| Compound | Symmetry | Functional | Magnetic moment per atom [μB per atom] |
|---|---|---|---|
| Sb2SeS2 | Pnma | HSE06+D3 | 0.00 |